We ran r2SCAN+U on CaMnO$_8$S$_2$ in P$\bar{3}$m1, trigonal and found that its m$_e$* is 1.90 m₀.
When the (101) surface of LiScF4 in I41/a (ending in F over F, Li and F) is calculated with r²SCAN, the displacement of surface fluorine atoms away from the middle of the slab is -0.97 Å.